Au1 Ba1 Sn2 (C2/c, monoclinic) by DFT (r2SCAN) → electrons per atom (filled shells, Sn 5p) 3.1, band centre from the Fermi level (filled shells, Sn 5p) -2.51 eV
Mg2 Pt9 Zn1 (P4/mmm, tetragonal) by DFT (r2SCAN) → colour CIELAB (L*) 85, colour CIELAB (a*) -4, colour CIELAB (b*) 0.00, colour CIELAB (C*) 4
LaYPdAg (F-43m) by DFT (r2SCAN) → mean Bader charge (La) 1.36 e, mean Bader charge (Y) 1.60 e, mean Bader charge (Pd) -1.68 e, mean Bader charge (Ag) -1.28 e
MgSiP2 (Pna21) by DFT (r2SCAN) → nearest neighbours (Si–P) 2.24 Å, nearest neighbours (Mg–P) 2.53 Å